Sc-Ga-Al compound Sc$_{4}$GaAl$_{3}$ (space group R$\bar{3}$m) / r2SCAN / reflectance (450 nm): 55 % / reflectance (550 nm): 60 % / reflectance (633 nm): 61 % / reflectance (650 nm): 61 %
Ca-Pd-Al compound CaPdAl$_{4}$ (space group Cmcm) / r2SCAN / reflectance (450 nm): 62 % / reflectance (550 nm): 62 % / reflectance (633 nm): 63 % / reflectance (650 nm): 62 %
Pd-Cu-Ga compound PdCu$_{2}$Ga$_{8}$ (space group C2/m) / r2SCAN / reflectance (450 nm): 77 % / reflectance (550 nm): 79 % / reflectance (633 nm): 79 % / reflectance (650 nm): 79 %
Au-In compound Au$_{5}$In$_{4}$ (space group C2/m) / r2SCAN / reflectance (450 nm): 70 % / reflectance (550 nm): 74 % / reflectance (633 nm): 76 % / reflectance (650 nm): 76 %
Mg3Ir2In (space group Cmmm) / r2SCAN / reflectance (450 nm): 49 % / reflectance (550 nm): 56 % / reflectance (633 nm): 63 % / reflectance (650 nm): 64 %
lanthanum rhodium platinum arsenide La$_{2}$Rh$_{4}$PtAs$_{3}$ (space group P$\bar{4}$m2) / r2SCAN / reflectance (450 nm): 44 % / reflectance (550 nm): 50 % / reflectance (633 nm): 53 % / reflectance (650 nm): 52 %
Ca-La-Sn compound CaLaSn (space group I4/mmm) / r2SCAN / reflectance (450 nm): 48 % / reflectance (550 nm): 47 % / reflectance (633 nm): 48 % / reflectance (650 nm): 48 %
lanthanum gallium nitride LaGaN (space group R$\bar{3}$m) / r2SCAN / reflectance (450 nm): 45 % / reflectance (550 nm): 40 % / reflectance (633 nm): 37 % / reflectance (650 nm): 36 %